| compound | space group | functional | result |
|---|---|---|---|
| C₁₅H₁₁N₃O₄S | P2₁, no. 4 | r2SCAN+rVV10 | V_zz at the S nucleus 4.05 ×10²¹ V/m²; EFG asymmetry parameter η at the S site 0.13; S NQCC (absolute value) 6.79 MHz; highest S NQR frequency 3.41 MHz |
| Y₂Co₂GeC | Immm, no. 71 | r²SCAN | V_zz at the Y nucleus 6.80 ×10²¹ V/m²; EFG asymmetry parameter η at the Y site 0.78; V_zz at the Co nucleus -4.52 ×10²¹ V/m²; EFG asymmetry parameter η at the Co site 0.22; Co NQCC (absolute value) 45.9 MHz; highest Co NQR frequency 9.78 MHz |
| Nb6CoSn2 | P-62m | r²SCAN | V_zz at the Co nucleus 0.59 ×10²¹ V/m²; EFG asymmetry parameter η at the Co site 0.00; Co NQCC (absolute value) 6.03 MHz; highest Co NQR frequency 1.29 MHz; V_zz at the Sn nucleus 11.4 ×10²¹ V/m²; EFG asymmetry parameter η at the Sn site 0.00 |
| MgScGaCl₆ | P3̄1c, no. 163 | r2SCAN+rVV10 | V_zz at the Mg nucleus 0.00 ×10²¹ V/m²; V_zz at the Sc nucleus 0.111 ×10²¹ V/m²; EFG asymmetry parameter η at the Sc site 0.00; Sc NQCC (absolute value) 0.593 MHz; highest Sc NQR frequency 0.127 MHz; V_zz at the Ga nucleus -0.46 ×10²¹ V/m² |
| SrY2Ag2Al7 | R-3m | r²SCAN | V_zz at the Ag nucleus -3.91 ×10²¹ V/m²; EFG asymmetry parameter η at the Ag site 0.00 |
| Cs₂NaPuCl₆ | I4/m, no. 87 | r2SCAN+U | V_zz at the Cs nucleus -1.10 ×10²¹ V/m²; EFG asymmetry parameter η at the Cs site 0.00; Cs NQCC (absolute value) 0.091 MHz; highest Cs NQR frequency 0.020 MHz; V_zz at the Na nucleus -0.005 ×10²¹ V/m²; EFG asymmetry parameter η at the Na site 0.00 |
| La4Ga | P-421c | r²SCAN | V_zz at the La nucleus -18.4 ×10²¹ V/m²; EFG asymmetry parameter η at the La site 0.28; La NQCC (absolute value) 91.7 MHz; highest La NQR frequency 19.5 MHz |
| SrAuSn₃ | Cmmm, no. 65 | r²SCAN | V_zz at the Sr nucleus -1.23 ×10²¹ V/m²; EFG asymmetry parameter η at the Sr site 0.20; Sr NQCC (absolute value) 9.09 MHz; highest Sr NQR frequency 1.51 MHz |
| CoNb₄S₈ | P6₃/mmc, no. 194 | r²SCAN | V_zz at the Co nucleus 4.43 ×10²¹ V/m²; EFG asymmetry parameter η at the Co site 0.00; Co NQCC (absolute value) 45.0 MHz; highest Co NQR frequency 9.63 MHz |
| PtCr₂O₈ | C2/m, no. 12 | r2SCAN+rVV10 | V_zz at the Cr nucleus 2.61 ×10²¹ V/m²; EFG asymmetry parameter η at the Cr site 0.39; Cr NQCC (absolute value) 9.48 MHz; highest Cr NQR frequency 4.86 MHz |
| Rb₃NaZn₂F₈ | P3̄m1, no. 164 | r²SCAN | V_zz at the Na nucleus -0.75 ×10²¹ V/m²; EFG asymmetry parameter η at the Na site 0.00; Na NQCC (absolute value) 1.87 MHz; highest Na NQR frequency 0.937 MHz; V_zz at the Zn nucleus -4.21 ×10²¹ V/m²; EFG asymmetry parameter η at the Zn site 0.00 |
| InSn₄Te₅ | Immm, no. 71 | r2SCAN+rVV10 | V_zz at the In nucleus -1.18 ×10²¹ V/m²; EFG asymmetry parameter η at the In site 0.06; In NQCC (absolute value) 21.9 MHz; highest In NQR frequency 3.65 MHz |
| FrF₄ | P2₁/c, no. 14 | r²SCAN | V_zz at the Fr nucleus 15.4 ×10²¹ V/m²; EFG asymmetry parameter η at the Fr site 0.32 |
| RbIn₂AcCl₆ | R3, no. 146 | r2SCAN+rVV10 | V_zz at the Rb nucleus 3.17 ×10²¹ V/m²; EFG asymmetry parameter η at the Rb site 0.00; Rb NQCC (absolute value) 10.2 MHz; highest Rb NQR frequency 5.12 MHz; V_zz at the Ac nucleus 16.6 ×10²¹ V/m²; EFG asymmetry parameter η at the Ac site 0.00 |
| Pm₃AgO₆ | P1̄, no. 2 | r²SCAN | V_zz at the Ag nucleus 2.18 ×10²¹ V/m²; EFG asymmetry parameter η at the Ag site 0.80 |
| Ba₃InGa₄ | C2/m, no. 12 | r²SCAN | V_zz at the In nucleus 7.06 ×10²¹ V/m²; EFG asymmetry parameter η at the In site 0.69; In NQCC (absolute value) 132 MHz; highest In NQR frequency 21.1 MHz |